Simulation summary

Fe1 Pd2 Rh1 in P4mm
functional: r2SCAN
L*: 85
CIELAB a*: -1
colour coordinate b*: 3
CIELAB chroma: 3

B1 C3 Y3 in P4/mmm
functional: r2SCAN
L*: 60
CIELAB a*: 3
colour coordinate b*: -2
CIELAB chroma: 4

Mg23 Y6 Zn1 in Fm3̄m
functional: r2SCAN
L*: 85
CIELAB a*: 0.00
colour coordinate b*: -1
CIELAB chroma: 1

RuPd8 in I4/mmm
functional: r2SCAN
L*: 88
CIELAB a*: 1
colour coordinate b*: 2
CIELAB chroma: 2

Ag1 Bi2 La1 in P4/nmm
functional: r2SCAN+rVV10
L*: 77
CIELAB a*: -1
colour coordinate b*: -1
CIELAB chroma: 1

CaHf5N6 in C2/m
functional: r2SCAN
L*: 94
CIELAB a*: -10
colour coordinate b*: 31
CIELAB chroma: 33

La2 Pt6 Si1 in P3̄m1
functional: r2SCAN
L*: 78
CIELAB a*: 1
colour coordinate b*: 2
CIELAB chroma: 2

Cd1 Er1 in Pm3̄m
functional: r2SCAN
L*: 76
CIELAB a*: 2
colour coordinate b*: 1
CIELAB chroma: 2

Ag4 Ga1 Sn1 in Imma
functional: r2SCAN
L*: 84
CIELAB a*: 2
colour coordinate b*: -3
CIELAB chroma: 4

CaIrB in Cmce
functional: r2SCAN
L*: 74
CIELAB a*: -1
colour coordinate b*: -1
CIELAB chroma: 1

Ba1 La1 Mg2 Ru1 in P4/mmm
functional: r2SCAN
L*: 73
CIELAB a*: -3
colour coordinate b*: 3
CIELAB chroma: 5

Bi2 Eu2 O1 Sr2 in I4/mmm
functional: r2SCAN+rVV10
L*: 63
CIELAB a*: 1
colour coordinate b*: -6
CIELAB chroma: 6